Q: What does DFT (r2SCAN) give for Ga7AlSi8O28 (P1)?
A: The bulk modulus is 133 GPa.

Task: estimate the DFT (r2SCAN) result for an Al dopant on a Si site (Al_Si) in β-Si3N4.
Answer: transition level above valence band (0/-1) 0.18 eV

Q: What does DFT (r2SCAN) give for Pd4Si (P4/nbm, no. 125)?
A: The interband ε2 (0.5 eV) is 64, the interband ε2 (0.75 eV) is 47, the interband ε2 (1 eV) is 34, the interband ε2 (1.25 eV) is 29, the interband ε2 (1.5 eV) is 24 and the interband ε2 (2 eV) is 15.

Q: What does hybrid DFT (HSE06) give for RhIrSe3 (P21/c)?
A: The calculated least direct gap is 0.60 eV.